r²SCAN run on CrPd12Bi3 [P4/mmm] finished: energy above the ground-state hull = 10 meV/atom, cohesive energy = 3.93 eV atom⁻¹, density of states at the Fermi level = 0.36 per eV per atom, band-structure Sommerfeld coefficient γ_band = 13.4 mJ/(mol K²), volumetric mass density = 12.21 g/cm³, energy of formation including the spin-orbit interaction = -0.166 eV atom⁻¹
r²SCAN run on Rb2SrCu3F12 [C2/m] finished: energy above the ground-state hull = 1 meV/atom, cohesive energy = 3.92 eV atom⁻¹, density of states at the Fermi level = 0.21 per eV per atom, band-structure Sommerfeld coefficient γ_band = 9.0 mJ/(mol K²), volumetric mass density = 4.19 g/cm³
PBEsol+DMFT run on MgMoRh2 [P4/mmm] finished: electronic heat capacity coefficient = 6.960 mJ/(mol K²)
PBEsol+DMFT run on TiNi2Zn [P4/mmm] finished: electronic heat capacity coefficient = 9.264 mJ/(mol K²)